{"formula": "hexagonal Hf4InC2Se", "sg": "P-6m2", "xc": "DFT-r2SCAN", "shear elastic modulus [GPa]": 111, "Young's modulus E [GPa]": 268, "Poisson's coefficient ν": 0.20, "density [g cm⁻³]": 11.6, "bulk modulus −V(∂P/∂V) [GPa]": 151, "universal anisotropy index A^U": 0.01}
{"formula": "monoclinic ordered CdAs1.5P0.5", "sg": "C2", "xc": "r2SCAN+rVV10", "shear elastic modulus [GPa]": 24, "Young's modulus E [GPa]": 61}